Calculations on Ir4Be3Zn in #123 with r2SCAN yield a net magnetization of 0.00 μB per atom.

Calculations on LiMgFeO3 in #44 (+1.5% uniaxial strain along [001]) with PBEsol (remark: doubtful: it relaxed to a cell whose proportions differ from the given one's by over 8%) yield a net magnetization of 0.00 μB per atom.

With HSE06, we obtain for Co5Pd in #164 (remark: doubtful: the run may have ended in a false, metastable or unconverged electronic or spin state) a net magnetization of 1.68 μB per atom.

Calculations on CrRuAl3 in #221 with r2SCAN yield a net magnetization of 0.63 μB per atom.

With r2SCAN, we obtain for MnFe3S4 in #111 a net magnetization of 0.10 μB per atom.

With rVV10, we obtain for brunogeierite (Fe2GeO4) a net magnetization of 1.14 μB per atom.

Calculations on Ta2Cr2C3 in #12 with r2SCAN yield a net magnetization of 0.00 μB per atom.

Calculations on AgNpBr5 in C2/c with r²SCAN+rVV10 yield a net magnetization of 0.00 μB per atom.